r2SCAN+rVV10 predicts that amorphous Ba38B31Si31 oxide (remark: a learned potential made the glass) has an electronic dielectric constant of 2.70 and a static dielectric constant of 9.19. r2SCAN predicts that ThC₂O₆ in C2/c, #15 has an electrons per atom (filled shells, Th 6d) of 1.4, a band centre from the valence band top (filled shells, Th 6d) of -4.34 eV, an electrons per atom (filled shells, Th 5f) of 0.5, a band centre from the valence band top (filled shells, Th 5f) of -2.60 eV, an electrons per atom (filled shells, C 2p) of 1.4 and a band centre from the valence band top (filled shells, C 2p) of -5.77 eV. r2SCAN predicts that Ga₅PtSc₃ in P6̄2m, #189 has a resistivity at 300 K (a) of 36 μΩ cm and a resistivity at 300 K (c) of 19 μΩ cm. r2SCAN+rVV10 predicts that YAgTe2 in P3m1 has a band centre from the valence band top (filled shells, Te 5p) of -2.46 eV. r2SCAN predicts that K₅HF₄ in R3̄m, #166 has a hole mass (in the ab plane) of 3.0 m_e. PBEsol predicts that HfMg₂O₄ in Fd3̄m, #227 (pressurized to 8 GPa) (remark: without LO-TO splitting) has a top optical phonon of 816 cm-1. HSE06 predicts that ordered Sr₀.₅Ca₀.₅S in P4/nmm, #129 has a theoretical band gap of 3.42 eV. r2SCAN predicts that InPtAg₂ in P4/mmm, #123 has a states at Fermi level with spin-orbit coupling of 0.35 per eV per atom.